DFT results

formula & space group & method & result \\
\hline
NiCo2Pd & P3m1 & PET-OMat-S (machine-learned potential) & volume of the conventional unit cell 48.50 Å³; number of atoms in the cell 4 \\
CaCs$_{2}$H$_{4}$ & I4/mmm & r2SCAN & unit cell volume (Z = 2) 327.8 Å³ \\
Au$_{5}$Cr & Cmmm & HSEsol & cell volume 200.5 Å³; number of formula units Z 2 \\
Mg3Al2Se6 & R3 & PET-OMAD-S (machine-learned potential) & cell volume V (hexagonal axes) 859.2 Å³; number of atoms in the cell 33 \\